Calculated properties

compound; space group; case; functional; remark; result
BaNdGaO₄; P2₁2₁2₁, no. 19; point defect La_Ba; r2SCAN with HSE06 band edges; "further charges may be stable; 4f levels left out"; "(+1/−1) CTL above the VBM 4.38 eV; (+1/−1) CTL below the CBM 1.10 eV"
Ag2GeTeS2; Imm2; Al on Ge's site; HSE06; -; "(0/−1) CTL above the VBM 0.03 eV; (0/−1) CTL below the CBM 0.95 eV"
wurtzite AlN; P6₃mc, no. 186; B_Al-Be_Al associate; PBE0; -; (0/−1) CTL above the VBM 1.89 eV
BaBiSbO₆; P3̄1c, no. 163; point defect N_O; HSE06; -; "(0/−1) CTL above the VBM 2.25 eV; (0/−1) CTL below the CBM 1.11 eV"